DFT results

Hf<sub>3</sub>Nb<sub>3</sub>Ge<sub>2</sub>Si [No. 189]; LDA; cell volume 156.3 Å³; number of atoms in the cell 9